Within r2SCAN meta-GGA, VMnCo2Sb2 (P-4m2) is found to have a unit cell volume of 98.04 Å³, a number of atoms in the cell of 6 and a volume per atom of 16.34 Å³.
Within MACE-MPA-0 (machine-learned potential), CuAl3 (I4/mmm) is found to have a cell volume (Z = 2) of 120.9 Å³ and a volume per atom of 15.11 Å³.
brownmillerite Sr2Co2O5 (Ima2) was studied in r2SCAN+U, where its cell volume (Z = 4) equals 472.7 Å³ and its volume per atom equals 13.13 Å³.
Within DFT-LDA, KVN2 (Fd-3m) is found to have a unit cell volume (32 atoms) of 529.7 Å³ and a volume per atom of 16.55 Å³.